First-principles data

| Formula | Symmetry | Case | Theory | Remark | Result |
|---|---|---|---|---|---|
| monoclinic Mg$_2$Pt$_3$O$_8$ | #12 | point defect $\mathrm{C_{O}}$, 4i site at (0.1, 0, 0.36) | r2SCAN with HSE06 band edges | further charges may be stable | emission width at 300 K (hole capture at charge -1) 0.47 eV |
| tetragonal SnGeO$_4$ | #109 | point defect $\mathrm{N_{O}}$, Wyck. 8b, frac. coords. 0 0.19 0.73 | r2SCAN with HSE06 band edges | - | emission width at 300 K (hole capture at charge -1) 0.65 eV |
| tetragonal SrCuSF | #129 | point defect $\mathrm{Cl_{S}}$ | r2SCAN with HSE06 band edges | - | emission width at 300 K (hole capture at charge -1) 0.46 eV |
| wolframite-type InVO$_4$ | #13 | point defect $\mathrm{Si_{V}}$ | r2SCAN with HSE06 band edges | - | emission width at 300 K (electron capture at charge 0) 0.53 eV |
| B-Ta2O5 | C2/c | Al on Ta's site | HSE | further charges may be stable | emission width at 300 K (electron capture at charge -1) 0.82 eV |
| orthorhombic BPS$_4$ | #23 | point defect $\mathrm{V_{S}}$ | r2SCAN+rVV10 with HSE06 band edges | further charges may be stable | emission width at 300 K (electron capture at charge +1) 0.50 eV |
| monoclinic Ge(SO$_3$)$_2$ | #14 | point defect $\mathrm{Sb_{Ge}}$ | r2SCAN with HSE06 band edges | - | emission width at 300 K (hole capture at charge -1) 0.76 eV |
| orthorhombic Ge$_2$SeS | #26 | point defect $\mathrm{Ga_{Ge}}$, Wyck. 2b, frac. coords. 0.5 0.36 0.25 | r2SCAN+rVV10 with HSE06 band edges | - | emission width at 300 K (electron capture at charge 0) 0.37 eV |